r²SCAN predicts that GeHfLa [I4/mmm, no. 139] has a magnitude of m_s(La) with SOC of 0.32 μB, a magnitude of m_s(Hf) with SOC of 0.51 μB and a net spin magnetisation including spin-orbit coupling of 1.73 μB per formula unit.
r2SCAN+U gives NaAg2UCl8 [P-1] a magnitude of m_s(U) with SOC of 1.05 μB and a net spin magnetisation including spin-orbit coupling of 0.93 μB per formula unit.
r²SCAN gives Li4S8UY3 [R-3m, no. 166] a magnitude of m_s(U) with SOC of 2.31 μB and a net spin magnetisation including spin-orbit coupling of 2.89 μB per formula unit.
r²SCAN gives CrRhPt2 [P4/mmm] a magnitude of m_s(Cr) with SOC of 2.90 μB, a magnitude of m_s(Rh) with SOC of 0.33 μB and a net spin magnetisation including spin-orbit coupling of 2.40 μB per formula unit.
r2SCAN+rVV10 predicts that HgI6Pa [C2/m, no. 12] has a magnitude of m_s(Pa) with SOC of 0.90 μB and a net spin magnetisation including spin-orbit coupling of 0.92 μB per formula unit.
r2SCAN+U gives CsF6FeSb [P1, no. 1] a magnitude of m_s(Fe) with SOC of 3.36 μB and a net spin magnetisation including spin-orbit coupling of 4.00 μB per formula unit.
r2SCAN+rVV10 gives Cs2KYbBr6 [Fm-3m] a magnitude of m_s(Yb) with SOC of 0.76 μB.
r²SCAN gives AgAu2Gd2Mg3Y [Amm2, no. 38] a magnitude of m_s(Gd) with SOC of 7.20 μB.
r²SCAN gives Fe3SiTa2 [P63/mmc, no. 194] a magnitude of m_s(Fe) with SOC of 2.12 μB.
r²SCAN gives L12 NiPt3 [Pm-3m] a magnitude of m_s(Ni) with SOC of 1.03 μB.
r²SCAN predicts that CuF12Hg3Rb4 [I4/mmm, no. 139] has a magnitude of m_s(Cu) with SOC of 0.76 μB.
r2SCAN+rVV10 gives Cl6K2Ta [I4/mmm, no. 139] a magnitude of m_s(Ta) with SOC of 0.50 μB.